Calculated properties

bismuth palladium oxide (Bi₂PdO₄) (P4/ncc) by r²SCANh -> formation energy -1.08 eV/atom